DFT results

At the r2SCANh level, La$_3$Ga$_5$O$_{12}$ in No. 230 shows a unit cell volume of 2016 Å³ and a number of formula units Z of 8.
At the PBE level, ordered Hg$_{0.6}$Zn$_{0.4}$Se$_{0.2}$Te$_{0.8}$ in No. 8 shows a unit cell volume of 648.9 Å³, a number of atoms in the cell of 20 and a volume per atom of 32.45 Å³.
At the r2SCAN level, Cr$_2$ReO$_6$ in No. 136 shows a unit cell volume (18 atoms) of 183.6 Å³.
At the r2SCAN+rVV10 level, β-GaO(OH) shows a conventional cell volume of 62.40 Å³, a number of atoms in the cell of 8 and a volume per atom of 7.800 Å³.